First-principles data

Formula	Space group	System	Theory	Remark	Result
Sr5Au5Zn2	C2/m, no. 12	-	DFT (r2SCAN)	-	resistivity–mean free path product along the worst axis 26.3 ×10⁻¹⁶ Ω m²
In0.63Zn0.37Ox glass	-	-	r²SCAN with HSE06's shift	a learned potential made the glass	refractive index n at λ = 633 nm 2.157
Mg8Ag2Sn	Imm2, no. 44	-	DFT (r2SCAN)	-	nearest-neighbour bond length d(Mg–Ag) 2.77 angstrom; nearest-neighbour bond length d(Mg–Sn) 2.90 angstrom
In2Zr9N8	P-3m1, no. 164	-	DFT (r2SCAN)	-	net magnetization 0.00 Bohr magnetons per atom
CrAu3	Pm-3m, no. 221	ε_biax = -2% in the (001) plane	PET-OMat-S (machine-learned potential)	-	cell volume per atom 17.2 Å3/atom
Nb5Pd4Pt	P4/mmm, no. 123	-	DFT (r2SCAN)	-	colour parameter L* 84; color coordinate a* 0.00; CIELAB b* 12; chroma (C*ab) 12
Al0.5625Ga0.4375N–In0.125Al0.875N heterointerface, (10−10) orientation, at the in-plane lattice constant of Al0.5Ga0.5N	-	-	HSE06 + SOC	-	conduction band offset Ec(In0.125Al0.875N) − Ec(Al0.5625Ga0.4375N) -0.099 eV; calculated Eg(Al0.5625Ga0.4375N) 4.458 eV; calculated Eg(In0.125Al0.875N) 4.422 eV
Ag4Au2Ga	Cmmm, no. 65	-	DFT (r2SCAN)	-	average Ag Bader charge 0.11 e; average Au Bader charge -0.50 e; average Ga Bader charge 0.57 e
Li2TiCrS4	P2/m	-	MACE-MPA-0 (machine-learned potential)	-	bulk elastic modulus 55 GPa
K2TeI4	I4/mmm, no. 139	-	DFT-PBEsol	-	static k value 8.7
DyFeSi	P4/nmm, no. 129	-	DFT (r2SCAN)	-	number of electrons in occupied 5d states per Dy atom 2.3; normalized first moment of the occupied Dy 5d projected density of states about EF -2.38 eV; number of electrons in occupied 3d states per Fe atom 6.8; normalized first moment of the occupied Fe 3d projected density of states about EF -2.57 eV; number of electrons in occupied 3p states per Si atom 3.2; normalized first moment of the occupied Si 3p projected density of states about EF -3.14 eV
Zr2Ni3As3	Pnma	-	DFT (r2SCAN)	-	average Zr Bader charge 1.68 e; average Ni Bader charge -0.12 e; average As Bader charge -1.00 e
CdZn2S3	Cc, no. 9	S antisite on the Cd site	DD-RSH-CAM	-	(2+/1+) thermodynamic transition level above the valence band edge 0.34 eV; (2+/1+) thermodynamic transition level below the conduction band edge 3.13 eV; (1+/0) thermodynamic transition level above the valence band edge 1.10 eV; (1+/0) thermodynamic transition level below the conduction band edge 2.37 eV; (0/1-) thermodynamic transition level above the valence band edge 2.35 eV; (0/1-) thermodynamic transition level below the conduction band edge 1.11 eV
Tl2PbP2O7	R32	-	r²SCAN + SOC	-	valence-band spin splitting Δv 0.00 meV; conduction-band spin splitting 37 meV
TlSr2YBr8	P2/m, no. 10	-	r²SCAN+rVV10 shifted to the HSE06 gap	-	index of refraction at 589 nm for light polarized 44° from the c-axis 1.85; refractive index at 589 nm for light polarized at 44° to a 1.87; real part of the refractive index for E ∥ b at 589 nm 1.90
lutetium nickelate	Imma, no. 74	(010) face, outermost layer LuO, subsurface O and, on the other side, outermost layer O, subsurface Ni	DFT (r2SCAN)	-	mean tensile surface stress averaged over in-plane directions -0.3 N/m